DFT results

We ran r2SCAN+SOC on Mo2As3 (space group C2/m) (-1.6% biaxial strain in the (001) plane) and found that its theoretical band-gap energy is 0.00 eV. When the Ag(111) [Fm-3m]/BiI3(0001) [R-3] interface is calculated with r2SCAN+rVV10, the minimum distance across the interface d_min is 2.98 Å.